Simulation summary

Within r²SCAN, Y3Ru2Ge4 in C2/m is found to have an elastic constant (C46) of 8.6 GPa.
Holes in rhombohedral Bi3O3S in R-3 was studied in r2SCAN + spin-orbit coupling (remark: The undoped crystal's own electrons and holes change the coefficient by 10 μV/K or more up to 10²¹ per cm³ at 300 K, up to 10²¹ at 600 K and up to 10²¹ at 900 K, and the second set's often at heavier doping and lower temperature too. Those values hang on the overlap, and on giving electrons and holes the same relaxation time. r2SCAN can close a real gap. HSE06 gives these bands no gap), where its Seebeck coefficient at 300 K (doping 1e+18 per cm³) equals 5 μV/K, its Seebeck coefficient at 300 K (doping 1e+19 per cm³) equals 5 μV/K, its Seebeck coefficient at 300 K (doping 1e+20 per cm³) equals 7 μV/K and its Seebeck coefficient at 300 K (doping 1e+21 per cm³) equals 14 μV/K.
Within r²SCAN, a (10-11) slab of hexagonal HfFe6Sn6 intermetallic in P6/mmm (t_film = 12.2 Å) (remark: not the ground state) is found to have a density of states within about 0.2 eV of the Fermi level of 0.485 states/eV per atom, a spin polarisation near the Fermi level of -22.25 % and a largest spin moment on one atom of 2.954 μB.
Within r²SCAN, CaY3In2 in Pmma is found to have an elastic constant (C11) of 94.7 GPa, an elastic constant (C12) of 20.3 GPa, an elastic constant (C13) of 20.5 GPa, an elastic constant (C22) of 100 GPa, an elastic constant (C23) of 44.3 GPa and an elastic constant (C33) of 97.7 GPa.
F on S's site in TlBiS2 in R-3m was studied in HSE06, where its transition level above valence band (+1/0) equals 0.83 eV and its transition level below conduction band (+1/0) equals 0.00 eV.
Within HSE06, monoclinic CuGaW2O8 (copper gallium tungsten oxide) in C2/c is found to have a formation energy of -1.84 eV per atom.
Within r²SCAN, rhombohedral Tb2ScNi2 intermetallic in R-3 is found to have a formation energy of -0.34 eV per atom.
Within r²SCAN, monoclinic Cd(NO3)(OH) in P21/c is found to have a field gradient Vzz (H) of 3.81 ×10²¹ V/m², a field gradient's asymmetry (H) of 0.03, a quadrupole coupling size (H) of 0.264 MHz and a highest NQR line (H) of 0.200 MHz.